DFT results

* CdZrF6 (cadmium hexafluorozirconate) (Fm-3m), holes: HSE06 + spin-orbit coupling largest ratio of power factor to scattering time at 300 K 56 ×10¹⁰ W/(m K² s), largest ratio of power factor to scattering time at 600 K 93 ×10¹⁰ W/(m K² s), largest ratio of power factor to scattering time at 900 K 110 ×10¹⁰ W/(m K² s)
* Lu2Ir3Si5 (Ibam): r²SCAN with the coupling to phonons r2SCAN Sommerfeld coefficient 10.88 mJ/(mol K²)